DFT results

compound, symmetry, theory, remark, result
ErIr2Si (erbium iridium silicide), Pnma, DFT (PBE), 4f moments left out, total magnetic moment 0.00 μB per formula unit
Zr3Cu4Si2 (zirconium copper silicide), P-62m, r2SCAN meta-GGA, -, net moment 0.00 μB/formula unit
YMnRuGe2, F222, DFT-LDA, another spin order may be lower, net magnetic moment 2.72 μB/formula unit
scheelite-type barium tungstate, -, DFT (PBE), -, net magnetic moment 0.00 μB/formula unit
Y166, P6/mmm, DFT (PBEsol), -, magnetic moment per formula unit 12.98 μB
PdPt2S6, P-31m, r2SCAN+rVV10, -, magnetic moment per formula unit 0.00 μB
FeCo2NiB4, Pm, DFT (PBE), -, net magnetic moment per f.u. 0.27 μ_B
K2Hg3Sn2F12, C2/m, r2SCAN meta-GGA, -, magnetic moment 0.00 μB/formula unit
SrCoMnN2, Cmcm, r2SCAN meta-GGA, -, total magnetic moment 2.32 μB per formula unit
BeMgP4Si2, I-4, HSE06 hybrid DFT, -, magnetic moment 0.00 μB per formula unit
F9Ga3H4N, P63mc, DFT (PBEsol), -, magnetic moment per formula unit 0.00 μB
AgCo5Al6 intermetallic, Cmmm, PBEsol+SOC, another spin order may be lower, net magnetic moment 2.10 μB/formula unit